First-principles data

| Crystal | Symmetry | Method | Result |
|---|---|---|---|
| ZrOs | Pm-3m | r2SCAN | unit cell volume 35.06 Å³; number of formula units Z 1 |
| hexagonal BiCu | P63/mmc, hexagonal | PBEsol | volume of the unit cell 83.15 Å³; number of formula units Z 2 |
| orthorhombic TaLiO3 | Cmcm, orthorhombic | PBEsol | unit cell volume (Z = 4) 279.5 Å³; volume per atom 13.97 Å³ |
| hexagonal W2TaN3 | P-62c, hexagonal | PBEsol | conventional cell volume (Z = 2) 122.8 Å³ |
| orthorhombic LiClO4 | Pnma, orthorhombic | revPBE+D3 | cell volume V (24 atoms) 291.6 Å³ |
| zinc-blende CuCl | F-43m, cubic | PBE | unit-cell volume (8 atoms) 161.0 Å³ |
| rhombohedral Al4C3 | R-3m | PBEsol | unit cell volume (hexagonal axes) 241.0 Å³; number of atoms in the cell 21; volume per atom 11.48 Å³ |
| tetragonal K2CAs2 | I4/mmm, tetragonal | PET-MAD-S 1.6 (machine-learned potential) | unit cell volume 425.8 Å³; number of formula units Z 2 |
| orthorhombic Pb2GeBeTe4 | Cmmm, orthorhombic | r2SCAN | cell volume V 495.1 Å³; number of formula units Z 2 |
| rhombohedral SbGaF6 | R-3, rhombohedral | SevenNet-0 (machine-learned potential) | conventional cell volume (hexagonal axes, 24 atoms) 380.7 Å³; volume per atom 15.86 Å³ |
| orthorhombic NiYbSi2 | Cmcm, orthorhombic | r2SCAN | unit cell volume 255.8 Å³; number of formula units Z 4 |
| tetragonal NiBiO4 | I41md, tetragonal | r2SCAN | unit-cell volume (24 atoms) 279.1 Å³ |
| trigonal Y4CNS2 | P-3m1, trigonal | r2SCAN | conventional cell volume 148.2 Å³; number of atoms in the cell 8 |
| monoclinic AlLaSiO5 | C2/c, monoclinic | MACE-MPA-0 (machine-learned potential) | cell volume V 375.6 Å³; number of formula units Z 4; volume per atom 11.74 Å³ |
| La2O2Se | P-3m1 | BLYP | unit cell volume 109.5 Å³; number of formula units Z 1 |
| cubic CuCr3N | Pm-3m, cubic | PET-OMat-S (machine-learned potential) | volume of the unit cell 54.10 Å³; number of formula units Z 1; volume per atom 10.82 Å³ |
| hexagonal ZnPd4La | P-6m2, hexagonal | SevenNet-0 (machine-learned potential) | unit cell volume 113.0 Å³; number of atoms in the cell 6 |
| Ni2SiO4 | Pnma | r2SCAN | unit-cell volume (Z = 4) 281.4 Å³ |
| Sb2Te3 | Fdd2 | r2SCAN+rVV10 | unit cell volume 1336 Å³; number of atoms in the cell 40 |
| cubic CoRhFeSi | F-43m, cubic | rev-vdW-DF2 | unit cell volume (16 atoms) 192.1 Å³ |
| tetragonal Ti3La2Tl2O10 | I4/mmm, tetragonal | r2SCAN+U+rVV10 | cell volume V 463.4 Å³; number of formula units Z 2 |
| orthorhombic VAlO4 | Cmcm, orthorhombic | AM05 | unit cell volume 260.5 Å³; number of formula units Z 4; volume per atom 10.85 Å³ |
| FeVO4 | Cmmm | SevenNet-0 (machine-learned potential) | cell volume V (Z = 2) 126.0 Å³ |
| cubic Fe8Sr7BaO24 | Pm-3m, cubic | r2SCAN+U | cell volume V 461.6 Å³; number of formula units Z 1; volume per atom 11.54 Å³ |
| tetragonal AgPt2Ca3 | P4/mmm, tetragonal | r2SCAN | cell volume V 133.1 Å³; number of atoms in the cell 6 |
| bcc Fe | - | EAM (force field) | cell volume V 23.55 Å³; number of atoms in the cell 2 |
| cubic WV | Fd-3m, cubic | LDA | unit-cell volume 223.9 Å³; number of formula units Z 8; volume per atom 14.00 Å³ |
| RuAgCuIn | Pmmm | PBEsol | conventional cell volume (4 atoms) 61.10 Å³ |
| orthorhombic Ni7Nd2P4 | Pmn21, orthorhombic | PBE | conventional cell volume 361.7 Å³; number of atoms in the cell 26 |
| rhombohedral Ga2NP | R3m, rhombohedral | r2SCAN | volume of the unit cell (hexagonal axes, 24 atoms) 374.0 Å³; volume per atom 15.58 Å³ |
| Mn6Rh5Pd | Cmmm | r2SCAN | unit cell volume 337.3 Å³; number of atoms in the cell 24; volume per atom 14.05 Å³ |
| tetragonal Ga2Ti6C | P4/mmm, tetragonal | PBEsol | volume of the unit cell 132.6 Å³; number of formula units Z 1; volume per atom 14.73 Å³ |